Calculated properties

Formula, Symmetry, Theory, Result
Eu1 Nb2 O6, Pnma, r2SCAN, europium electric field gradient (Vzz) 12.5 ×10²¹ V/m²; Eu quadrupolar asymmetry parameter ηQ 0.04; Eu quadrupolar coupling magnitude 274 MHz; highest-frequency Eu NQR line 82.1 MHz; niobium electric field gradient (Vzz) -5.42 ×10²¹ V/m²; Nb quadrupolar asymmetry parameter ηQ 0.69
N3 O2 Rb1 Zr4, R-3m, r2SCAN, bulk modulus K 166 GPa